Within r2SCAN+SOC, conduction electrons in hexagonal LaInO3 in #194 is found to have an absolute Seebeck coefficient S(T = 900 K) at doping level N = 1e+18 cm⁻³ of -524 μV/K, an absolute Seebeck coefficient S(T = 900 K) at doping level N = 1e+19 cm⁻³ of -328 μV/K and an absolute Seebeck coefficient S(T = 900 K) at doping level N = 1e+20 cm⁻³ of -148 μV/K.

Within r2SCAN+SOC, conduction electrons in monoclinic Ag2SiS3 in #9 is found to have an absolute Seebeck coefficient S(T = 900 K) at doping level N = 1e+18 cm⁻³ of -456 μV/K, an absolute Seebeck coefficient S(T = 900 K) at doping level N = 1e+19 cm⁻³ of -262 μV/K and an absolute Seebeck coefficient S(T = 900 K) at doping level N = 1e+20 cm⁻³ of -103 μV/K.

Holes in monoclinic In2Se2S in #12 was studied in r2SCAN+SOC, where its absolute Seebeck coefficient S(T = 900 K) at doping level N = 1e+18 cm⁻³ equals 763 μV/K, its absolute Seebeck coefficient S(T = 900 K) at doping level N = 1e+19 cm⁻³ equals 565 μV/K, its absolute Seebeck coefficient S(T = 900 K) at doping level N = 1e+20 cm⁻³ equals 367 μV/K and its absolute Seebeck coefficient S(T = 900 K) at doping level N = 1e+21 cm⁻³ equals 173 μV/K.

Electrons in Ba8ZrTi7O24 in I4mm was studied in HSE06+SOC, where its absolute Seebeck coefficient S(T = 900 K) at doping level N = 1e+18 cm⁻³ equals -625 μV/K, its absolute Seebeck coefficient S(T = 900 K) at doping level N = 1e+19 cm⁻³ equals -427 μV/K, its absolute Seebeck coefficient S(T = 900 K) at doping level N = 1e+20 cm⁻³ equals -231 μV/K and its absolute Seebeck coefficient S(T = 900 K) at doping level N = 1e+21 cm⁻³ equals -81 μV/K.

Within r2SCAN+SOC, conduction electrons in orthorhombic Ba2SrS3 in #71 is found to have an absolute Seebeck coefficient S(T = 900 K) at doping level N = 1e+18 cm⁻³ of -643 μV/K, an absolute Seebeck coefficient S(T = 900 K) at doping level N = 1e+19 cm⁻³ of -446 μV/K, an absolute Seebeck coefficient S(T = 900 K) at doping level N = 1e+20 cm⁻³ of -252 μV/K and an absolute Seebeck coefficient S(T = 900 K) at doping level N = 1e+21 cm⁻³ of -92 μV/K.

Within HSE06+SOC, holes in monoclinic Bi3AsSe3 in #11 is found to have an absolute Seebeck coefficient S(T = 900 K) at doping level N = 1e+18 cm⁻³ of -47 μV/K, an absolute Seebeck coefficient S(T = 900 K) at doping level N = 1e+19 cm⁻³ of -20 μV/K, an absolute Seebeck coefficient S(T = 900 K) at doping level N = 1e+20 cm⁻³ of 140 μV/K and an absolute Seebeck coefficient S(T = 900 K) at doping level N = 1e+21 cm⁻³ of 108 μV/K.

Conduction electrons in orthorhombic Cd4Te3S in #25 was studied in HSE06+SOC, where its absolute Seebeck coefficient S(T = 900 K) at doping level N = 1e+18 cm⁻³ equals -368 μV/K, its absolute Seebeck coefficient S(T = 900 K) at doping level N = 1e+19 cm⁻³ equals -184 μV/K and its absolute Seebeck coefficient S(T = 900 K) at doping level N = 1e+20 cm⁻³ equals -65 μV/K.

Conduction electrons in β-BiF3 was studied in r2SCAN+SOC, where its absolute Seebeck coefficient S(T = 900 K) at doping level N = 1e+18 cm⁻³ equals -810 μV/K, its absolute Seebeck coefficient S(T = 900 K) at doping level N = 1e+19 cm⁻³ equals -611 μV/K, its absolute Seebeck coefficient S(T = 900 K) at doping level N = 1e+20 cm⁻³ equals -413 μV/K and its absolute Seebeck coefficient S(T = 900 K) at doping level N = 1e+21 cm⁻³ equals -215 μV/K.

Holes in orthorhombic CaIn2S4 in #66 was studied in r2SCAN+SOC, where its absolute Seebeck coefficient S(T = 900 K) at doping level N = 1e+18 cm⁻³ equals 737 μV/K, its absolute Seebeck coefficient S(T = 900 K) at doping level N = 1e+19 cm⁻³ equals 539 μV/K, its absolute Seebeck coefficient S(T = 900 K) at doping level N = 1e+20 cm⁻³ equals 342 μV/K and its absolute Seebeck coefficient S(T = 900 K) at doping level N = 1e+21 cm⁻³ equals 159 μV/K.

Conduction electrons in double perovskite LiBa2ReO6 was studied in HSE06+SOC, where its absolute Seebeck coefficient S(T = 900 K) at doping level N = 1e+18 cm⁻³ equals -738 μV/K, its absolute Seebeck coefficient S(T = 900 K) at doping level N = 1e+19 cm⁻³ equals -540 μV/K, its absolute Seebeck coefficient S(T = 900 K) at doping level N = 1e+20 cm⁻³ equals -343 μV/K and its absolute Seebeck coefficient S(T = 900 K) at doping level N = 1e+21 cm⁻³ equals -152 μV/K.

Holes in tetragonal Ca4P2Te in #122 was studied in HSE06+SOC, where its absolute Seebeck coefficient S(T = 900 K) at doping level N = 1e+18 cm⁻³ equals 616 μV/K, its absolute Seebeck coefficient S(T = 900 K) at doping level N = 1e+19 cm⁻³ equals 419 μV/K, its absolute Seebeck coefficient S(T = 900 K) at doping level N = 1e+20 cm⁻³ equals 232 μV/K and its absolute Seebeck coefficient S(T = 900 K) at doping level N = 1e+21 cm⁻³ equals 93 μV/K.

Conduction electrons in monoclinic AgBi2Se3Cl in #11 was studied in HSE06+SOC, where its absolute Seebeck coefficient S(T = 900 K) at doping level N = 1e+18 cm⁻³ equals -196 μV/K, its absolute Seebeck coefficient S(T = 900 K) at doping level N = 1e+19 cm⁻³ equals -401 μV/K, its absolute Seebeck coefficient S(T = 900 K) at doping level N = 1e+20 cm⁻³ equals -233 μV/K and its absolute Seebeck coefficient S(T = 900 K) at doping level N = 1e+21 cm⁻³ equals -80 μV/K.

Within r2SCAN+SOC, holes in orthorhombic AuTe2Cl in #63 (remark: The undoped crystal's own electrons and holes change the coefficient by 10 μV/K or more up to 10²⁰ per cm³ at 300 K, up to 10²⁰ at 600 K and up to 10²⁰ at 900 K, and the second set's often at heavier doping and lower temperature too. Those values, of which some even have their sign reversed, hang on the overlap, and on giving electrons and holes the same relaxation time. r2SCAN can close a real gap. HSE06 gives these bands no gap) is found to have an absolute Seebeck coefficient S(T = 900 K) at doping level N = 1e+18 cm⁻³ of -9 μV/K, an absolute Seebeck coefficient S(T = 900 K) at doping level N = 1e+20 cm⁻³ of 10 μV/K and an absolute Seebeck coefficient S(T = 900 K) at doping level N = 1e+21 cm⁻³ of 44 μV/K.

Within HSE06+SOC, conduction electrons in hexagonal NaBaP in #189 is found to have an absolute Seebeck coefficient S(T = 900 K) at doping level N = 1e+18 cm⁻³ of -542 μV/K, an absolute Seebeck coefficient S(T = 900 K) at doping level N = 1e+19 cm⁻³ of -346 μV/K, an absolute Seebeck coefficient S(T = 900 K) at doping level N = 1e+20 cm⁻³ of -171 μV/K and an absolute Seebeck coefficient S(T = 900 K) at doping level N = 1e+21 cm⁻³ of -65 μV/K.

Conduction electrons in rhombohedral BiScSe3 in #160 was studied in r2SCAN+SOC (remark: The undoped crystal's own electrons and holes change the coefficient by 10 μV/K or more up to 10¹⁸ per cm³ at 600 K and up to 10¹⁹ at 900 K, and the second set's often at heavier doping and lower temperature too. Those values hang on the gap, and on giving electrons and holes the same relaxation time. r2SCAN usually makes a gap too narrow. HSE06 gives these bands a gap of 0.65 eV), where its absolute Seebeck coefficient S(T = 900 K) at doping level N = 1e+18 cm⁻³ equals -42 μV/K, its absolute Seebeck coefficient S(T = 900 K) at doping level N = 1e+19 cm⁻³ equals -317 μV/K, its absolute Seebeck coefficient S(T = 900 K) at doping level N = 1e+20 cm⁻³ equals -185 μV/K and its absolute Seebeck coefficient S(T = 900 K) at doping level N = 1e+21 cm⁻³ equals -55 μV/K.

Within r2SCAN+SOC, conduction electrons in orthorhombic AsO2 in #62 is found to have an absolute Seebeck coefficient S(T = 900 K) at doping level N = 1e+18 cm⁻³ of -719 μV/K, an absolute Seebeck coefficient S(T = 900 K) at doping level N = 1e+19 cm⁻³ of -520 μV/K, an absolute Seebeck coefficient S(T = 900 K) at doping level N = 1e+20 cm⁻³ of -324 μV/K and an absolute Seebeck coefficient S(T = 900 K) at doping level N = 1e+21 cm⁻³ of -139 μV/K.

Within HSE06+SOC, holes in triclinic Ba2ZnB6O12 in #2 is found to have an absolute Seebeck coefficient S(T = 900 K) at doping level N = 1e+18 cm⁻³ of 715 μV/K, an absolute Seebeck coefficient S(T = 900 K) at doping level N = 1e+19 cm⁻³ of 517 μV/K, an absolute Seebeck coefficient S(T = 900 K) at doping level N = 1e+20 cm⁻³ of 317 μV/K and an absolute Seebeck coefficient S(T = 900 K) at doping level N = 1e+21 cm⁻³ of 111 μV/K.

Electrons in Ca3AsCl3 in Pm-3m was studied in HSE06+SOC, where its absolute Seebeck coefficient S(T = 900 K) at doping level N = 1e+18 cm⁻³ equals -675 μV/K, its absolute Seebeck coefficient S(T = 900 K) at doping level N = 1e+19 cm⁻³ equals -477 μV/K, its absolute Seebeck coefficient S(T = 900 K) at doping level N = 1e+20 cm⁻³ equals -282 μV/K and its absolute Seebeck coefficient S(T = 900 K) at doping level N = 1e+21 cm⁻³ equals -114 μV/K.

Within r2SCAN+SOC, holes in Cs2LiNbS4 in P-1 is found to have an absolute Seebeck coefficient S(T = 900 K) at doping level N = 1e+18 cm⁻³ of 793 μV/K, an absolute Seebeck coefficient S(T = 900 K) at doping level N = 1e+19 cm⁻³ of 595 μV/K, an absolute Seebeck coefficient S(T = 900 K) at doping level N = 1e+20 cm⁻³ of 396 μV/K and an absolute Seebeck coefficient S(T = 900 K) at doping level N = 1e+21 cm⁻³ of 200 μV/K.

Within HSE06+SOC, holes in NH4BAsO4F in Cc (remark: The holes are so heavy that they may hop rather than move in bands, which the calculation assumes) is found to have an absolute Seebeck coefficient S(T = 900 K) at doping level N = 1e+18 cm⁻³ of 902 μV/K, an absolute Seebeck coefficient S(T = 900 K) at doping level N = 1e+19 cm⁻³ of 704 μV/K, an absolute Seebeck coefficient S(T = 900 K) at doping level N = 1e+20 cm⁻³ of 505 μV/K and an absolute Seebeck coefficient S(T = 900 K) at doping level N = 1e+21 cm⁻³ of 308 μV/K.

Holes in triclinic Sr(AsF6)F in #2 was studied in HSE06+SOC, where its absolute Seebeck coefficient S(T = 900 K) at doping level N = 1e+18 cm⁻³ equals 777 μV/K, its absolute Seebeck coefficient S(T = 900 K) at doping level N = 1e+19 cm⁻³ equals 578 μV/K, its absolute Seebeck coefficient S(T = 900 K) at doping level N = 1e+20 cm⁻³ equals 380 μV/K and its absolute Seebeck coefficient S(T = 900 K) at doping level N = 1e+21 cm⁻³ equals 183 μV/K.

Holes in triclinic ScPSe2S2 in #2 was studied in HSE06+SOC, where its absolute Seebeck coefficient S(T = 900 K) at doping level N = 1e+18 cm⁻³ equals 774 μV/K, its absolute Seebeck coefficient S(T = 900 K) at doping level N = 1e+19 cm⁻³ equals 576 μV/K, its absolute Seebeck coefficient S(T = 900 K) at doping level N = 1e+20 cm⁻³ equals 378 μV/K and its absolute Seebeck coefficient S(T = 900 K) at doping level N = 1e+21 cm⁻³ equals 189 μV/K.

Conduction electrons in cubic Ba2CdUO6 in #225 was studied in HSE06+SOC (remark: The electrons are so heavy that they may hop rather than move in bands, which the calculation assumes), where its absolute Seebeck coefficient S(T = 900 K) at doping level N = 1e+18 cm⁻³ equals -815 μV/K, its absolute Seebeck coefficient S(T = 900 K) at doping level N = 1e+19 cm⁻³ equals -620 μV/K, its absolute Seebeck coefficient S(T = 900 K) at doping level N = 1e+20 cm⁻³ equals -421 μV/K and its absolute Seebeck coefficient S(T = 900 K) at doping level N = 1e+21 cm⁻³ equals -217 μV/K.

Conduction electrons in monoclinic NaZn(CO3)(OH) in #7 was studied in HSE06+SOC, where its absolute Seebeck coefficient S(T = 900 K) at doping level N = 1e+18 cm⁻³ equals -555 μV/K, its absolute Seebeck coefficient S(T = 900 K) at doping level N = 1e+19 cm⁻³ equals -358 μV/K and its absolute Seebeck coefficient S(T = 900 K) at doping level N = 1e+20 cm⁻³ equals -173 μV/K.

Conduction electrons in monoclinic Al2Se5 in #12 was studied in HSE06+SOC, where its absolute Seebeck coefficient S(T = 900 K) at doping level N = 1e+18 cm⁻³ equals -620 μV/K, its absolute Seebeck coefficient S(T = 900 K) at doping level N = 1e+19 cm⁻³ equals -422 μV/K, its absolute Seebeck coefficient S(T = 900 K) at doping level N = 1e+20 cm⁻³ equals -230 μV/K and its absolute Seebeck coefficient S(T = 900 K) at doping level N = 1e+21 cm⁻³ equals -53 μV/K.

Within HSE06+SOC, electrons in PdSeO4 in C2/c is found to have an absolute Seebeck coefficient S(T = 900 K) at doping level N = 1e+18 cm⁻³ of -840 μV/K, an absolute Seebeck coefficient S(T = 900 K) at doping level N = 1e+19 cm⁻³ of -642 μV/K, an absolute Seebeck coefficient S(T = 900 K) at doping level N = 1e+20 cm⁻³ of -443 μV/K and an absolute Seebeck coefficient S(T = 900 K) at doping level N = 1e+21 cm⁻³ of -244 μV/K.

Within r2SCAN+SOC, holes in anti-Ruddlesden-Popper Sr4P2O is found to have an absolute Seebeck coefficient S(T = 900 K) at doping level N = 1e+18 cm⁻³ of 757 μV/K, an absolute Seebeck coefficient S(T = 900 K) at doping level N = 1e+19 cm⁻³ of 559 μV/K, an absolute Seebeck coefficient S(T = 900 K) at doping level N = 1e+20 cm⁻³ of 362 μV/K and an absolute Seebeck coefficient S(T = 900 K) at doping level N = 1e+21 cm⁻³ of 176 μV/K.